- La3Mg [P4/mmm]: r²SCAN, harmonic r2SCAN frequency of the lowest optical mode at Γ (negative values denote imaginary frequencies) 52 1/cm, highest Γ-point phonon frequency without LO-TO splitting (r2SCAN) 191 1/cm, lowest cell-doubling phonon frequency (r2SCAN, negative if imaginary) -28 1/cm, r2SCAN most negative phonon frequency (0 if no imaginary modes) -28 1/cm, highest phonon frequency calculated with r2SCAN 194 1/cm
- CaTi3Bi4 [Fmmm]: DFT (r2SCAN) electronic density of states at the Fermi level N(EF) 0.34 per eV per atom
- Fe3W(PO4)6 [R3]: r²SCAN+U elastic stiffness constant C11 92.2 GPa, elastic stiffness constant C12 7.3 GPa, elastic stiffness constant C13 30.3 GPa, elastic stiffness constant C33 68.6 GPa, elastic stiffness constant C44 45.7 GPa, elastic stiffness constant C14 -5.6 GPa
- K3PuNb2O9 [P-3m1]: hybrid DFT (HSE06) computed smallest direct band-gap energy Eg,dir 2.67 eV
- CsAgCo2Cl8 [P1]: r²SCAN+U+rVV10 shifted to the HSE06 gap long-wavelength index of refraction 2.21, ε∞ 4.90, long-wavelength Δn 0.177, birefringence at 589 nm 1.547, direct-transition absorption onset at α = 1 × 10⁴ cm⁻¹ 1.71 eV, computed offset of the absorption onset above the band gap 0.02 eV
- BaSrIrSi [R3m]: r²SCAN+rVV10 enthalpy of formation -0.55 eV atom⁻¹
- Sc2Zr3Fe2 [C2/m], 300 K: DFT (r2SCAN) 50% thermal conductivity accumulation frequency 70 1/cm, 90% thermal conductivity accumulation frequency 157 1/cm
- cubic TaN(100)/W(100) [Im-3m] interface: r²SCAN+rVV10 work of separation W_sep 6.82 J m-2, shortest interatomic distance across the interface 2.12 Å, Φ(TaN) − Φ(W) -1.07 eV